Calculated properties

r2SCAN run on Ba2Ga2Ge2P in #12 finished: electronic DOS at the Fermi energy = 0.21 per eV per atom
r2SCAN+rVV10 run on KNaPt(CN)4·3H2O in Cc finished: abs(C_Q) for Na = 2.04 MHz, highest NQR transition frequency for Na = 1.10 MHz
r2SCAN run on Ag2TeS3 in C2/c finished: average net Bader charge per Ag atom = 0.51 e, average net Bader charge per Te atom = 1.13 e, average net Bader charge per S atom = -0.71 e
r2SCAN+rVV10 run on trigonal lanthanum oxide (01-11)/orthorhombic calcium hydride (001) interface finished: work of separation = 0.90 J/m^2, closest atomic contact across the interface = 2.22 Å, dipole-induced potential shift at the interface = -0.39 eV
r2SCAN run on PrB2C2 in P4/mbm finished: volume-specific absorption cross-section σ_abs/V of a small sphere in H₂O (400–700 nm) = 21 μm²/μm³, volume-specific absorption cross-section σ_abs/V of a small sphere in H₂O (700–1350 nm) = 19 μm²/μm³
r2SCAN+U run on BaMoF7 in #14 finished: total magnetic moment per atom = 0.1 μ_B/atom
r2SCAN run on HfPt6Zn in #123 finished: (ρλ)_max (worst transport axis) = 12.7 ×10⁻¹⁶ Ω m²
r2SCAN run on BaSrZrNbO6 in #216 finished: electronic DOS at the Fermi energy = 0.22 per eV per atom
isotropic Eliashberg theory in r2SCAN run on Pr12Ni6Ge in #204 finished: superconducting critical temperature T_c (isotropic Migdal–Eliashberg, r2SCAN, with any spin–orbit coupling correction) = 6.5 K
r2SCAN+rVV10 run on gamma-molybdenum ditelluride finished: Fermi-level DOS including spin-orbit effects = 0.20 per eV per atom
r2SCAN+rVV10 with HSE06 band edges run on cubic potassium selenide (111) contacted by cubic tetrairon nitride (111) (remark: this method failed a lab check: a barrier's change between two metals on one substrate) finished: n-type SBH = 0.266 eV, p-type SBH = 2.69 eV
r2SCAN run on In2AsP in #123, m/n superlattice, m = 3, n = 3 finished: calculated density = 6.369 g/cm3, mean nearest-neighbor separation = 2.755 Å, unit cell dimension a = 3.946 Å, length of lattice vector c = 16.85 Å, mean P–neighbor distance (6 nearest neighbors) = 2.773 Å, mean As–neighbor distance (6 nearest neighbors) = 2.820 Å
r2SCAN run on Sc4Ni3Pt in R-3m finished: ε_2^inter(3 eV) = 9.4, ε_2^inter(5 eV) = 11
r2SCAN run on Rb2Al2O(PO4)2 in P-1 finished: first-order pressure coefficient of the electronic gap = 138 meV/GPa, computed band-gap deformation potential dE_g/d ln V = -3.84 eV, computed direct-gap volume deformation potential a_V = -4.35 eV, B = 27.8 GPa
optPBE-vdW run on Zr3GaSe in #63 finished: density of electronic states g(E) within roughly 0.4 eV on either side of the Fermi level = 0.670 states/eV per atom
PET-OMat-S (machine-learned potential) run on CaHfN2 in #166, ordered, space group R-3m finished: volume = 13 Å³ per atom